Sn4In2Ba [#65] by r2SCAN => orbital-resolved DOS at EF for Ba 5d (eV⁻¹ per Ba atom) 0.26, orbital-resolved DOS at EF for In 5s (eV⁻¹ per In atom) 0.077, orbital-resolved DOS at EF for In 5p (eV⁻¹ per In atom) 0.27, orbital-resolved DOS at EF for Sn 5s (eV⁻¹ per Sn atom) 0.066, orbital-resolved DOS at EF for Sn 5p (eV⁻¹ per Sn atom) 0.37